rhombohedral Sn$_{2}$AsTe in No. 166
functional: LDA
unit-cell volume (hexagonal axes): 315.1 Å³
number of formula units Z: 3

monoclinic calcium neptunium oxide (CaNp$_{4}$O$_{12}$) in No. 12
functional: r2SCAN
unit-cell volume: 552.8 Å³
number of formula units Z: 2

tetragonal RuTi$_{4}$Al$_{5}$ intermetallic in No. 123
functional: PBEsol
unit-cell volume: 154.0 Å³
number of formula units Z: 1
volume per atom: 15.40 Å³

cubic NiBi$_{2}$ intermetallic in No. 225
functional: r2SCAN+rVV10
unit-cell volume (12 atoms): 285.2 Å³

RhCu3 in Cmmm
functional: PET-OMat-S (machine-learned potential)
unit-cell volume (Z = 2): 100.2 Å³
volume per atom: 12.52 Å³

trigonal NbMo$_{2}$ intermetallic in No. 164
functional: PET-OMAD-S (machine-learned potential)
unit-cell volume (3 atoms): 47.87 Å³
volume per atom: 15.96 Å³

cubic copper vanadium chloride (Cu$_{4}$VCl$_{7}$) in No. 216
functional: r2SCAN+U
unit-cell volume (Z = 4): 1116 Å³

cubic rubidium sodium phosphide (RbNa$_{2}$P) in No. 225
functional: LAK
unit-cell volume (Z = 4): 385.8 Å³

ZrAu4 in Pnma
functional: EAM (force field)
unit-cell volume: 376.2 Å³
number of atoms in the cell: 20
volume per atom: 18.81 Å³

CuOF in C2/m
functional: PBEsol
unit-cell volume: 144.1 Å³
number of atoms in the cell: 12

Mg₂Cd₄TeSSe₄ in C2/m, monoclinic
functional: SevenNet-l3i5 (machine-learned potential)
unit-cell volume: 558.8 Å³
number of atoms in the cell: 24

orthorhombic lead cadmium tin telluride (PbCdSn$_{2}$Te$_{4}$) in No. 47
functional: MS-PBEl
unit-cell volume: 251.7 Å³
number of atoms in the cell: 8

NaCl-type holmium monobismuthide
functional: PBEsol
unit-cell volume: 247.7 Å³
number of atoms in the cell: 8

orthorhombic silver tin fluoride (Ag$_{3}$SnF$_{8}$) in No. 21
functional: r2SCAN
unit-cell volume: 429.8 Å³
number of atoms in the cell: 24
volume per atom: 17.91 Å³

trigonal Ga$_{8}$NAs$_{4}$Sb$_{3}$ in No. 156
functional: PBEsol
unit-cell volume (Z = 1): 374.0 Å³

orthorhombic Ga$_{2}$Al$_{2}$P$_{3}$As in No. 38
functional: PBEsol+D3(BJ)
unit-cell volume (16 atoms): 330.1 Å³